Formula; Space group; Theory; Unit cell volume (Z = 4) [Å³]; Volume per atom [Å³]
Zr3O; P-31c; PBEsol; 279.7; 17.48